DFT results

| Formula | Space group | Case | Functional | Surface ionization energy [eV] | measured |
|---|---|---|---|---|---|
| Ca2ZrTiN4(111) slab | P2/m | terminated by 2 N, with Ca2ZrTi beneath, from the bulk band edges | DFT (r2SCAN) | 3.29 | - |
| Ba2CaWO6(001) slab | I4/m | terminated by a half layer of Ba, with O beneath, from the bulk band edges | hybrid DFT (HSE06) | 4.89 | - |
| Y3SbO7(110) slab | Cmcm | terminated by a half layer of O, with 3 O beneath, from the bulk band edges | DFT (r2SCAN) | 7.07 | - |
| GeTe2(001) slab | I-42d | terminated by a half layer of Ge, with 2 Te beneath, from the bulk band edges | hybrid DFT (HSE06) | 5.47 | - |
| Ba2La2NiTe2O12(01-12) slab | R-3 | LaO-terminated, with O beneath, from the bulk band edges | r2SCAN+U | 5.60 | - |
| RbPO2F2(210) slab | Pnma | - | DFT (r2SCAN) | 7.33 | - |
| SiC(310) slab | Cmc2_1 | - | DFT (r2SCAN) | 5.55 | SiC (cubic, F-43m): surface ionisation energy 7 eV (photoemission threshold) |
| Rb2SrCl4(110) slab | Pbam | - | DFT (r2SCAN) | 5.88 | - |